formula, space group, theory, result
ScBiS2, C2/c, r2SCAN meta-GGA, volume of the conventional unit cell 396.0 Å³; number of formula units Z 4
orthorhombic V3B4, Immm, HISS, volume of the conventional unit cell (14 atoms) 114.3 Å³